First-principles data

| compound | symmetry | functional | result |
|---|---|---|---|
| AlSeI | Pca2₁, #29 | HSE06 hybrid DFT | calculated energy gap 3.84 eV |
| C4H10S | P1 | DD-PBE0 | calculated E_g^dir 7.214 eV |
| SrSn(IO3)6 | R-3 | r2SCAN meta-GGA | EFG tensor eigenvalue V_zz for Sr 5.75 ×10²¹ V/m²; EFG asymmetry parameter η at the Sr site 0.00; magnitude of C_Q(Sr) 42.4 MHz; highest nuclear quadrupole resonance frequency of strontium 7.07 MHz; EFG tensor eigenvalue V_zz for Sn -1.10 ×10²¹ V/m²; EFG asymmetry parameter η at the Sn site 0.00 |
| Tl2YBiSe4 | P2/m | r2SCAN+rVV10 | density of states effective mass for electrons 0.28 m_0; effective density of states for electrons at room temperature 3.8e+18 cm⁻³; energy of the next conduction band above the lowest one 0.42 eV; effective mass of a hole (m*_h) 0.38 m_0; m*_DOS,h 0.39 m_0; effective density of states at the valence band edge at room temperature 6e+18 cm⁻³ |
| KTl₂BrF₂ | P2₁/m, #11 | HSE06 hybrid DFT | calculated minimum vertical gap between the valence and conduction bands 3.80 eV; calculated band gap in the presence of spin-orbit coupling 3.33 eV; calculated lowest direct bandgap including spin-orbit interaction 3.55 eV |
| CaLaPt₈B₂ | P6/mmm, #191 | r2SCAN meta-GGA | EFG tensor eigenvalue V_zz for Ca 4.16 ×10²¹ V/m²; EFG asymmetry parameter η at the Ca site 0.00; magnitude of C_Q(Ca) 4.10 MHz; highest nuclear quadrupole resonance frequency of calcium 0.879 MHz; EFG tensor eigenvalue V_zz for La 15.0 ×10²¹ V/m²; EFG asymmetry parameter η at the La site 0.00 |
| Ta₂NbIn | P4/mmm, #123 | r2SCAN meta-GGA | cell volume per atom 18.5 Å^3/atom |
| Ge3STe2 | Cm | N12 | ΔH_f -0.08 eV atom⁻¹ |